First-principles data

According to DFT (r2SCAN), BaPbO3 (Imma) has a unit cell volume (20 atoms) of 317.0 Å³.
At the GFN1-xTB (tight binding) level, Pb$_{4}$SnSe$_{4}$Te (R3m, No. 160) shows a unit cell volume (hexagonal axes) of 777.7 Å³ and a number of atoms in the cell of 30.
According to DFT-PBEsol, Mg2ZnBN3 (P63/mmc) has a unit cell volume (Z = 2) of 169.0 Å³.
At the DFT (r2SCAN) level, BaSrNi2Zn2Ge4 (C222) shows a unit cell volume (20 atoms) of 388.9 Å³.
According to DFT (r2SCAN), KBa$_{3}$Sn$_{2}$TaO$_{10}$ (P4/nmm, No. 129) has a unit cell volume of 503.2 Å³ and a number of formula units Z of 2.
At the hybrid DFT (HSE06) level, HgGa$_{2}$O$_{4}$ (Fd$\bar{3}$m, No. 227) shows a unit cell volume (56 atoms) of 654.6 Å³.
According to DFT (LDA), Li$_{2}$MgBr$_{4}$ (Cmmm, No. 65) has a unit cell volume (Z = 2) of 301.2 Å³ and a volume per atom of 21.51 Å³.
According to PET-OMat-S (machine-learned potential), GeTi$_{2}$VO$_{8}$ (Cmm2, No. 35) has a unit cell volume of 249.1 Å³ and a number of formula units Z of 2.
According to MS-PBEl, Heusler ScCu$_{2}$In has a unit cell volume of 259.3 Å³ and a number of formula units Z of 4.
According to DFT-PBE, Mo$_{5}$Si$_{2}$N$_{8}$ (R3m, No. 160) has a unit cell volume (hexagonal axes, 45 atoms) of 489.1 Å³.
According to r²SCAN+rVV10, ZrSeS (P6$_{3}$mc, No. 186) has a unit cell volume (Z = 2) of 147.2 Å³.
According to DFT-PBEsol, yttrium zirconate pyrochlore has a unit cell volume (88 atoms) of 1135 Å³ and a volume per atom of 12.89 Å³.
According to DFT (r2SCAN), Ca$_{2}$ZnWO$_{6}$ (Fm$\bar{3}$m, No. 225) has a unit cell volume of 483.8 Å³ and a number of formula units Z of 4.
At the r²SCAN+U level, Li$_{2}$CoMn(PO$_{4}$)$_{2}$ (P2$_{1}$/m, No. 11) shows a unit cell volume (28 atoms) of 292.6 Å³ and a volume per atom of 10.45 Å³.
At the rVV10 level, TaNbW$_{2}$Se$_{6}$Te$_{2}$ (P3m1, No. 156) shows a unit cell volume (24 atoms) of 559.7 Å³.
According to PET-OMat-S (machine-learned potential), orthorhombic manganese phosphide has a unit cell volume (8 atoms) of 96.67 Å³.
At the rVV10 level, Ti3TeS5 (Cm) shows a unit cell volume of 381.7 Å³, a number of formula units Z of 2 and a volume per atom of 21.20 Å³.
According to DFT (r2SCAN), NaSb (P4/mmm, No. 123) has a unit cell volume of 51.39 Å³ and a number of formula units Z of 1.
According to optB88-vdW, MgZnO$_{2}$ (P3m1, No. 156) has a unit cell volume of 195.6 Å³ and a number of atoms in the cell of 16.
At the r²SCAN+rVV10 level, Fe$_{9}$Co$_{7}$ (Pm$\bar{3}$m, No. 221) shows a unit cell volume of 180.2 Å³ and a number of atoms in the cell of 16.
At the DFT-PBE level, rock-salt scandium monoselenide (Fm$\bar{3}$m, No. 225) shows a unit cell volume of 163.8 Å³, a number of atoms in the cell of 8 and a volume per atom of 20.47 Å³.
At the DFT (r2SCAN) level, La$_{2}$Ni$_{3}$P$_{4}$ (P$\bar{4}$m2, No. 115) shows a unit cell volume of 150.0 Å³, a number of atoms in the cell of 9 and a volume per atom of 16.66 Å³.
According to DFT-PBEsol, Au$_{2}$InPd$_{7}$Sn$_{2}$ (Cm, No. 8) has a unit cell volume (Z = 2) of 391.8 Å³.
According to DFT (r2SCAN), Zr$_{4}$RuGa (P4/mcc, No. 124) has a unit cell volume (12 atoms) of 244.5 Å³.